DFT results

Compound; Symmetry; Functional; Result
trigonal MoTaHfO6; P-31c; HSE06; maximum absolute site-projected moment within Mo spheres 1.83 Bohr magnetons
orthorhombic VRbF4; Cmmm; HSE06; maximum absolute site-projected moment within V spheres 1.51 Bohr magnetons
monoclinic Cu2Ag2Cl5; P2_1/m; HSE06; maximum absolute site-projected moment within Cu spheres 0.38 Bohr magnetons
triclinic Mo4Co5Na2O16Cl4; P-1; HSE06; maximum absolute site-projected moment within Co spheres 2.60 Bohr magnetons
poitevinite (CuSO4·H2O); -; HSE06; maximum absolute site-projected moment within Cu spheres 0.79 Bohr magnetons
triclinic Cr3NiP6Te2O24; P1; HSE06; "maximum absolute site-projected moment within Cr spheres 2.46 Bohr magnetons; maximum absolute site-projected moment within Ni spheres 1.69 Bohr magnetons; maximum absolute site-projected moment within Te spheres 0.18 Bohr magnetons"
monoclinic BaFe2IrO8; C2/m; HSE06; "maximum absolute site-projected moment within Fe spheres 3.81 Bohr magnetons; maximum absolute site-projected moment within Ir spheres 1.09 Bohr magnetons; maximum absolute site-projected moment within O spheres 0.10 Bohr magnetons"
rhombohedral YCeN2; R-3m; HSE06; maximum absolute site-projected moment within Ce spheres 0.85 Bohr magnetons